First-principles data

CsCuO(010) with a BaF2(111) overlayer, coincidence cell 3 / r2SCAN+rVV10 / work of separation: 0.307 J/m² / shortest distance across: 2.72 Å / interface dipole: 1.43 eV